[r²SCAN+U shifted to the HSE06 gap] LaMn2CmO6 in Pmc21: computed absorption onset energy minus bandgap = 0.99 eV, energy at which direct absorption first reaches 10 per micrometre = 2.76 eV, α_direct at λ = 589 nm = 0.064 per μm, ideal solar cell efficiency η (thickness L = 0.5 μm, direct absorption) = 8.3 %
[r²SCAN+U shifted to the HSE06 gap] AgV2(P2O7)2 in P-1: computed absorption onset energy minus bandgap = 0.01 eV, energy at which direct absorption first reaches 10 per micrometre = 1.62 eV, ideal solar cell efficiency η (thickness L = 0.5 μm, direct absorption) = 25.6 %
[r²SCAN shifted to the HSE06 gap] SrYAuSe2S in Cmcm: computed absorption onset energy minus bandgap = 0.19 eV, energy at which direct absorption first reaches 10 per micrometre = 3.16 eV, α_direct at λ = 589 nm = 0.28 per μm, ideal solar cell efficiency η (thickness L = 0.5 μm, direct absorption) = 16.3 %
[r²SCAN+rVV10 shifted to the HSE06 gap] In2CuLiSe4 in I-4: computed absorption onset energy minus bandgap = 0.02 eV, energy at which direct absorption first reaches 10 per micrometre = 2.63 eV, α_direct at λ = 589 nm = 5.9 per μm, ideal solar cell efficiency η (thickness L = 0.5 μm, direct absorption) = 30.0 %